DFT results

At the DFT (r2SCAN) level, AlBBaO4 (Cm) shows a dominant Raman mode frequency of 58 cm-1, an area percentage of the strongest Raman peak of 21, a Raman scattering efficiency S of the strongest mode of 17 ×10⁻⁹ per cm per sr, a total Raman efficiency S_tot of 83 ×10⁻⁹ per cm per sr and a directionally averaged high-frequency permittivity of 2.85. At the r2SCAN+rVV10 level, CTe2V2 (R-3m) shows a Drude plasma energy ħΩ_p of 2.28 eV, an RMS Fermi velocity of 3.28 ×10⁵ m/s, a λ × ρ0 of 33.6 ×10⁻¹⁶ Ω m², a lowest free-carrier plasma energy of 0.73 eV, a maximum plasma energy ħω_p of 2.74 eV and a resistivity–mean free path product along the best axis of 23.1 ×10⁻¹⁶ Ω m². At the r2SCAN+rVV10 level, C6H15Cl2N (P-1) shows an E_form of -0.27 eV per atom. At the r2SCAN+SOC level, valence-band holes in B3InO9Sr3 (R-3) (remark: The holes are so heavy that they may hop rather than move in bands, which the calculation assumes) shows a maximum PF/τ at room temperature of 8.6 ×10¹⁰ W/(m K² s), a maximum PF/τ at 600 K of 8.0 ×10¹⁰ W/(m K² s) and a maximum PF/τ at 900 K of 6.9 ×10¹⁰ W/(m K² s). At the r2SCAN+rVV10 level, CaLaCuTe2Se (Cmcm) shows a B/G ratio of 2.09, a longitudinal sound velocity of 3.70 km/s, a sound velocity vT (shear mode) of 2.00 km/s, an average sound velocity of 2.23 km/s, a TD of 219 K and a minimum lattice thermal conductivity of 0.47 W/(m·K). At the the study of doping limits (r2SCAN+rVV10, against HSE06's band edges) level, Zn3InAl5Se12 (C2) shows an E_pin(p-type) − E_VBM of 1.03 eV, an n-type doping limit below the conduction band minimum of 1.24 eV and a lower of the two doping limits, each measured into the gap from its band edge of 1.03 eV. According to HSE06+SOC, InS4Sb (P2/m) has an undoped conductivity σ divided by scattering time τ at 600 K of 0.00014 ×10¹⁸ per Ω m s and an undoped conductivity σ divided by scattering time τ at 900 K of 0.0095 ×10¹⁸ per Ω m s. At the GFN1-xTB (tight binding) level, PtRu7 (Fmm2) (-1% uniaxial strain along [010]) shows an E(ε) − E(0) of 1.267 meV atom⁻¹ and a σ_uniaxial (tensile > 0) of -3.419 GPa. At the DFT (r2SCAN) level, Y4Pt3Zn (Imm2) shows an ε′(633 nm) of -7.1 and an ε″(633 nm) of 11. According to r2SCAN+SOC, MgNa6S4 (P63mc) has a r2SCAN+SOC band gap of 3.17 eV. According to r2SCAN shifted to the HSE06 gap+SOC, BiLi2S4Y (P2/m) has a refractive index n at 9° from [100] (λ = 589 nm) of 2.94, a refractive index n for 589 nm light polarised almost normal to the a–b plane of 3.16 and a refractive index nb at 589 nm of 3.17. According to Boltzmann equation in r2SCAN, F4KMo (P21/c) (temperature: 300) has a mean relative phonon linewidth at room temperature (r2SCAN) of 4.7 % and a relative coherence contribution to the lattice thermal conductivity at room temperature (r2SCAN) of 41 %. According to DFT (r2SCAN), Ni2Sc3Si4 (C2/m) has a C_abs/V of a small sphere in water (400–700 nm) of 15 μm²/μm³ and a C_abs/V of a small sphere in water (700–1350 nm) of 5.7 μm²/μm³. At the r2SCAN+rVV10 with HSE06 band edges level, Ni on Ge's site in α-GeTe (R3m) shows a ZPL position for hole capture by a center of charge -1 of 0.40 eV. According to hybrid DFT (HSE06), AmOCl (P4/nmm) has a clamped-ion dielectric permittivity ε(∞) of 4.42, a refractive index of 2.10, a birefringence magnitude of 0.102, an optical reflectivity at photon energies below Eg of 0.126 and an electronic dipole polarizability of 6.96 Å³ per formula unit. At the DFT (r2SCAN) level, IrRhSb6 (C2/m) shows a magnetization M of 0.00 μB per atom. According to DFT (r2SCAN), YSc2NpO8 (Cmmm) has an effective mass of electrons along the crystallographic a axis of 42 m0. At the r2SCAN+U level, F4MnSb (I41/amd) shows a manganese electric field gradient (Vzz) of 2.78 ×10²¹ V/m², a η of the EFG at Mn of 0.00, a magnitude of e²qQ/h at the Mn site of 22.2 MHz, a highest zero-field quadrupole resonance frequency of the Mn nuclei of 6.66 MHz, an antimony electric field gradient (Vzz) of -72.2 ×10²¹ V/m² and a η of the EFG at Sb of 0.00. At the r2SCAN+rVV10 level, FeN2Se2 (C2/m) shows an average interband ε₂ between 800 and 2500 nm of 9.5. According to DFT (r2SCAN), Ca2IrO6Rh (C2/m) has a log-log slope of magnetic moment versus volume of 0.05 and a bulk modulus (K) of 173 GPa. At the SCAN level, O2RbSc (I-42d) shows a hole conductivity effective mass (directional harmonic mean) of 2.018 m0. According to r2SCAN+U, alpha-cobalt metavanadate (C2/m) has an electron mass parallel to the b-axis of 2.4 m0, an electron m* at 5° relative to the a axis of 12 m0 and an electron effective mass in a direction tilted 5 degrees from the perpendicular to the ab plane of 35 m0. According to HSE06 on a learned potential's paths, Cu diffusion via vacancies in monoclinic Cu2S3Si (ion charge: 1, path: the easiest) has a migration energy barrier of 0.61 eV. At the hybrid DFT (HSE06) level, PtV2 (Fmmm) shows an average volume per atom of 13.7 Å³/atom.